Computed values

formula	space group	functional	remark	result
HgZn5Se6	Pm	SevenNet-l3i5 (machine-learned potential)	-	unit cell volume 297.3 Å³; number of atoms in the cell 12; volume per atom 24.77 Å³
Zr2Ti3N6	Cmmm	DFT (r2SCAN)	-	cell volume V 246.4 Å³; number of formula units Z 2
La2TbAu2As4	P4/nmm	DFT (r2SCAN)	-	cell volume 428.8 Å³; number of formula units Z 2
Cu3Au-type PtCu3	-	PET-MAD-S 1.6 (machine-learned potential)	-	unit cell volume (Z = 1) 50.05 Å³
MgSc2SnO6	P-3m1	DFT-PBEsol	-	volume of the unit cell (10 atoms) 122.7 Å³
Na2Al2O(BO3)2	P-31c	DFT (r2SCAN)	-	cell volume V (26 atoms) 305.5 Å³
Li2MgIn	Fm-3m	DFT (r2SCAN)	-	cell volume 297.6 Å³; number of atoms in the cell 16
Te3Se5	Pm-3m	SevenNet-l3i5 (machine-learned potential)	-	unit cell volume (8 atoms) 209.7 Å³
SrSnO2	P4mm	PET-OMat-S (machine-learned potential)	doubtful: it relaxed to a cell whose proportions differ from the given one's by over 8%	volume of the conventional unit cell 75.24 Å³; number of formula units Z 1
Sr2NbN3	C2/c	DFT (r2SCAN)	-	unit cell volume (48 atoms) 849.6 Å³
Pb2ZrNbO6	P4/mmm	DFT-PBE	-	unit cell volume (10 atoms) 141.6 Å³
TaNbW2Se8	Pm	DFT-PBEsol	-	volume of the conventional unit cell (12 atoms) 241.7 Å³; volume per atom 20.14 Å³